Simulation summary

Q: What does HSE give for an anti-Ruddlesden-Popper Ca₄Sb₂O(101) slab (I4/mmm) (Ca-terminated, with Sb beneath, from the bulk band edges)?
A: The CBM depth below vacuum is 1.8 eV.

Q: What does HSE give for a CaAlAsO(112̄0) slab (P6₃mc) (7.8 Å film)?
A: The CBM depth below vacuum is 2.2 eV.

Task: estimate the rev-vdW-DF2 result for Ti_Hf in a sheet of HfS₂ (11.1% Ti).
Answer: CBM depth below vacuum 5.7 eV

Q: What does r2SCAN+U give for a rhombohedral La₂CoMnO₆(101̄1) slab (terminated by half a layer of Co, with O beneath, from the bulk band edges)?
A: The CBM depth below vacuum is 2.5 eV.

Q: What does HSE give for a SrSnSiO₅(100) slab (C2/c) (O-terminated, with O and SrSnSiO beneath, from the bulk band edges)?
A: The CBM depth below vacuum is 2.6 eV.

Q: What does r²SCAN give for a Zn₄P₆N₁₂Se(211) slab (I4̄3m) (terminated by half a layer of N, with 2 P beneath, from the bulk band edges)?
A: The CBM depth below vacuum is 2.3 eV.

Task: estimate the HSE result for a CaAl₄O₇(100) slab (C2/c) (O-terminated, with Al beneath, from the bulk band edges).
Answer: CBM depth below vacuum 1.8 eV

Task: estimate the r²SCAN result for a KNbS₂(101̄0) slab (P6₃/mmc) (S-terminated, with KNb beneath, from the bulk band edges).
Answer: CBM depth below vacuum 2.1 eV

Task: estimate the r²SCAN result for a Zn₂SnSiP₄(101) slab (I4̄) (terminated by half a layer of Zn, with P beneath, from the bulk band edges).
Answer: CBM depth below vacuum 3.7 eV

Task: estimate the r2SCAN+U result for a BiCr₃(BO₃)₄(101̄1) slab (R32) (O-terminated, with O and Cr beneath, from the bulk band edges).
Answer: CBM depth below vacuum 3.5 eV

Q: What does HSE give for a calcite-type AlBO₃(011̄8) slab (O-terminated, with AlBO beneath, from the bulk band edges)?
A: The CBM depth below vacuum is 0.9 eV.

Q: What does r2SCAN+rVV10 give for a Cu₂GaAlTe₄(001) slab (I4̄) (terminated by Cu (out of CuGa), with 2 Te beneath, from the bulk band edges)?
A: The CBM depth below vacuum is 4.7 eV.